compound; symmetry; method; result
1T-Gd2CCl2; -; r2SCAN+rVV10; "elastic constant (C11) 130 GPa; elastic constant (C12) 37.0 GPa; elastic constant (C13) 13.1 GPa; elastic constant (C33) 40.4 GPa; elastic constant (C44) 9.7 GPa; elastic constant (C14) 0.2 GPa"
K4 O10 P2 U1; P42/nmc; DFT-r2SCAN; "elastic constant (C11) 136 GPa; elastic constant (C12) 25.4 GPa; elastic constant (C13) 26.9 GPa; elastic constant (C33) 72.6 GPa; elastic constant (C44) 22.8 GPa; elastic constant (C66) 14.0 GPa"